{"compound": "Fe3Ni", "space_group": "Pm-3n", "method": "AM05", "remark": "doubtful: it includes the strain energy of another functional's geometry", "enthalpy of formation [eV per atom]": 0.06}
{"compound": "MnRh2Ir", "space_group": "I4/mmm", "method": "r2SCAN", "magnitude of the Mn spin magnetic moment with spin-orbit coupling [μ_B]": 3.73}
{"compound": "film of InGaAs2(100) [zincblende (110)] on cubic carbon(110)", "method": "r2SCAN+rVV10 with HSE06 band edges", "VBO (InGaAs2 − C) [eV]": 0.370, "CBO (InGaAs2 − C) [eV]": -4.38}
{"compound": "Mg3PdO2(BO3)2", "space_group": "C2/m", "system": "at 600 K", "method": "r2SCAN", "frequency at which the normalised accumulated lattice thermal conductivity for 100 nm crystallites reaches 50% [1/cm]": 147, "frequency at which the normalised accumulated lattice thermal conductivity for 100 nm crystallites reaches 90% [1/cm]": 306}
{"compound": "BaGe2As2", "space_group": "P4_2mc", "method": "r2SCAN+rVV10", "splitting of the top two valence bands [eV]": 0.74}
{"compound": "CsGaCdBr6", "space_group": "P312", "method": "PBEsol", "me* [m_0]": 0.61}
{"compound": "Gd(OH)S", "space_group": "P2_1/m", "method": "r2SCAN shifted to the HSE06 gap", "RI (λ = 589 nm, ⊥ ab plane)": 2.12, "index of refraction along b at a wavelength of 589 nm": 2.16, "na(589 nm)": 2.34}
{"compound": "mercury(I) tellurite (Hg2TeO3)", "space_group": "Pma2", "system": "hole transport", "method": "r2SCAN with spin–orbit coupling", "Seebeck coefficient α for a doping density of 1e+18/cm³ at 300 K [μV/K]": 502, "Seebeck coefficient α for a doping density of 1e+19/cm³ at 300 K [μV/K]": 306, "Seebeck coefficient α for a doping density of 1e+20/cm³ at 300 K [μV/K]": 129}
{"compound": "MgZnO2", "space_group": "C2/m", "system": "+1.5% biaxial strain in the (001) plane", "method": "r2SCAN", "volume per atom [A^3/atom]": 9.7}
{"compound": "RuTeSe", "space_group": "P2_1/c", "method": "r2SCAN", "C11 [GPa]": 244, "C12 [GPa]": 59.6, "C13 [GPa]": 62.7, "C22 [GPa]": 282, "C23 [GPa]": 57.1, "C33 [GPa]": 249}
{"compound": "amorphous W53Y47", "method": "r2SCAN", "remark": "a learned potential made the glass; the alloy has partly unmixed", "density [g/cc]": 9.76}
{"compound": "Na2Ti3Cl8", "space_group": "C2/m", "system": "at 300 K", "method": "r2SCAN+U", "third-order force as a percentage of the second-order force for classical thermal displacements": 25, "four-phonon scattering as a percentage of all scattering of heat-carrying phonons": 10, "100 × κC/(κP + κC)": 14}